Computed values

Calculations on ScNiZn (Pnma) with r2SCAN yield an interband ε_2 at 0.5 eV of 78, an interband ε_2 at 0.75 eV of 64, an interband ε_2 at 1 eV of 43, an interband ε_2 at 1.25 eV of 31, an interband ε_2 at 1.5 eV of 23 and an interband ε_2 at 2 eV of 21.
With r2SCAN, we obtain for monoclinic Ga2Rh4Ca3 (C2/m) an interband ε_2 at 3 eV of 11 and an interband ε_2 at 5 eV of 4.0.
Calculations on cubic WPaRb2O6 (Fm-3m) with r2SCAN yield an interband ε_2 at 0.5 eV of 4.9, an interband ε_2 at 0.75 eV of 1.3, an interband ε_2 at 1 eV of 1.5, an interband ε_2 at 1.25 eV of 6.5, an interband ε_2 at 1.5 eV of 3.7 and an interband ε_2 at 2 eV of 0.89.
Calculations on Ca2Cu2Ga3 (C2/m) with r2SCAN yield an interband ε_2 at 0.5 eV of 75, an interband ε_2 at 0.75 eV of 45, an interband ε_2 at 1 eV of 27, an interband ε_2 at 1.25 eV of 20, an interband ε_2 at 1.5 eV of 21 and an interband ε_2 at 2 eV of 21.
With r2SCAN, we obtain for tetragonal SnNb2Hf (P4/mmm) an interband ε_2 at 0.5 eV of 56, an interband ε_2 at 0.75 eV of 46, an interband ε_2 at 1 eV of 34, an interband ε_2 at 1.25 eV of 33, an interband ε_2 at 1.5 eV of 32 and an interband ε_2 at 2 eV of 25.
Calculations on Sr3Zn3Bi (P63/m) with r2SCAN yield an interband ε_2 at 3 eV of 9.9 and an interband ε_2 at 5 eV of 4.6.
With r2SCAN, we obtain for rock-salt ScS (Fm-3m) an interband ε_2 at 0.5 eV of 3.4, an interband ε_2 at 0.75 eV of 1.7, an interband ε_2 at 1 eV of 1.3, an interband ε_2 at 1.25 eV of 1.3, an interband ε_2 at 1.5 eV of 1.3 and an interband ε_2 at 2 eV of 1.7.
With r2SCAN, we obtain for rhombohedral Ga4Ir2RhSr (R-3m) an interband ε_2 at 3 eV of 12 and an interband ε_2 at 5 eV of 5.1.
With r2SCAN, we obtain for cubic InY7 (Fm-3m) an interband ε_2 at 0.5 eV of 103, an interband ε_2 at 0.75 eV of 56, an interband ε_2 at 1 eV of 34, an interband ε_2 at 1.25 eV of 34, an interband ε_2 at 1.5 eV of 23 and an interband ε_2 at 2 eV of 11.
With r2SCAN, we obtain for tetragonal Ga4Ir3NiSr2 (P-4m2) an interband ε_2 at 0.5 eV of 64, an interband ε_2 at 0.75 eV of 49, an interband ε_2 at 1 eV of 43, an interband ε_2 at 1.25 eV of 32, an interband ε_2 at 1.5 eV of 27 and an interband ε_2 at 2 eV of 20.
Calculations on orthorhombic Y4SiCSb (Cmcm) with r2SCAN yield an interband ε_2 at 0.5 eV of 25, an interband ε_2 at 0.75 eV of 20, an interband ε_2 at 1 eV of 14, an interband ε_2 at 1.25 eV of 10, an interband ε_2 at 1.5 eV of 9.4 and an interband ε_2 at 2 eV of 12.
Calculations on tetragonal PdNaH2 (P4/mmm) with r2SCAN yield an interband ε_2 at 0.5 eV of 0.00, an interband ε_2 at 0.75 eV of 0.01, an interband ε_2 at 1 eV of 1.7, an interband ε_2 at 1.25 eV of 3.2, an interband ε_2 at 1.5 eV of 3.5 and an interband ε_2 at 2 eV of 7.6.
With r2SCAN, we obtain for monoclinic Au6Cu2Mg (C2/m) an interband ε_2 at 0.5 eV of 105, an interband ε_2 at 0.75 eV of 63, an interband ε_2 at 1 eV of 32, an interband ε_2 at 1.25 eV of 15, an interband ε_2 at 1.5 eV of 7.8 and an interband ε_2 at 2 eV of 4.9.
With r2SCAN, we obtain for hexagonal Al3IrMg3Ge2 (P-62m) an interband ε_2 at 3 eV of 20 and an interband ε_2 at 5 eV of 9.0.
Calculations on monoclinic Ga2Cu4La3 (C2/m) with r2SCAN yield an interband ε_2 at 3 eV of 9.8 and an interband ε_2 at 5 eV of 7.2.
Calculations on orthorhombic Rh2ScSi (Cmcm) with r2SCAN yield an interband ε_2 at 0.5 eV of 39, an interband ε_2 at 0.75 eV of 33, an interband ε_2 at 1 eV of 18, an interband ε_2 at 1.25 eV of 15, an interband ε_2 at 1.5 eV of 14 and an interband ε_2 at 2 eV of 21.
With r2SCAN, we obtain for monoclinic Sc6Se5S (C2/m) an interband ε_2 at 3 eV of 1.5 and an interband ε_2 at 5 eV of 7.2.
With r2SCAN, we obtain for tetragonal AuFeSc2 (P4/mmm) an interband ε_2 at 3 eV of 9.9 and an interband ε_2 at 5 eV of 8.0.
Calculations on tetragonal Rh4BaSi4 (I4/m) with r2SCAN yield an interband ε_2 at 0.5 eV of 42, an interband ε_2 at 0.75 eV of 40, an interband ε_2 at 1 eV of 31, an interband ε_2 at 1.25 eV of 26, an interband ε_2 at 1.5 eV of 27 and an interband ε_2 at 2 eV of 16.
With r2SCAN, we obtain for orthorhombic TlNi2Y (Pmma) an interband ε_2 at 0.5 eV of 80, an interband ε_2 at 0.75 eV of 49, an interband ε_2 at 1 eV of 42, an interband ε_2 at 1.25 eV of 31, an interband ε_2 at 1.5 eV of 23 and an interband ε_2 at 2 eV of 17.
Calculations on orthorhombic Ag2Rh2La3Si4 (Immm) with r2SCAN yield an interband ε_2 at 0.5 eV of 52, an interband ε_2 at 0.75 eV of 27, an interband ε_2 at 1 eV of 27, an interband ε_2 at 1.25 eV of 19, an interband ε_2 at 1.5 eV of 15 and an interband ε_2 at 2 eV of 13.
Calculations on orthorhombic Eu2Ge (Pnma) with r2SCAN yield an interband ε_2 at 0.5 eV of 35, an interband ε_2 at 0.75 eV of 22, an interband ε_2 at 1 eV of 13, an interband ε_2 at 1.25 eV of 8.6, an interband ε_2 at 1.5 eV of 10 and an interband ε_2 at 2 eV of 15.
With r2SCAN, we obtain for tetragonal Ni2Y5As (I4/mcm) an interband ε_2 at 3 eV of 10 and an interband ε_2 at 5 eV of 7.9.
Calculations on rhombohedral InPdRu2Sc4 (R-3m) with r2SCAN yield an interband ε_2 at 0.5 eV of 121, an interband ε_2 at 0.75 eV of 61, an interband ε_2 at 1 eV of 38, an interband ε_2 at 1.25 eV of 20, an interband ε_2 at 1.5 eV of 14 and an interband ε_2 at 2 eV of 12.